Simulation summary

Calculations on Ag2Au2Sr7 (space group Imm2, No. 44) with DFT (r2SCAN) yield a Sr 4d PDOS at E_F (states/eV/Sr atom) of 0.64, an Ag 4d PDOS at E_F (states/eV/Ag atom) of 0.021 and an Au 5d PDOS at E_F (states/eV/Au atom) of 0.033. With DFT (r2SCAN), we obtain for AuFe2Pt3 (space group P4/mmm, No. 123) a Fe 3d PDOS at E_F (states/eV/Fe atom) of 0.98, a Pt 5d PDOS at E_F (states/eV/Pt atom) of 0.34 and an Au 5d PDOS at E_F (states/eV/Au atom) of 0.20. Calculations on HfSnZr2 (space group P4/mmm, No. 123) with DFT (r2SCAN) yield a Hf 5d PDOS at E_F (states/eV/Hf atom) of 0.69, a Zr 4d PDOS at E_F (states/eV/Zr atom) of 1.09, a Sn 5s PDOS at E_F (states/eV/Sn atom) of 0.017 and a Sn 5p PDOS at E_F (states/eV/Sn atom) of 0.35. With DFT (r2SCAN), we obtain for Al2Pd9Sr (space group I41/amd, No. 141) a Sr 4d PDOS at E_F (states/eV/Sr atom) of 0.21, a Pd 4d PDOS at E_F (states/eV/Pd atom) of 0.32 and an Al 3p PDOS at E_F (states/eV/Al atom) of 0.18.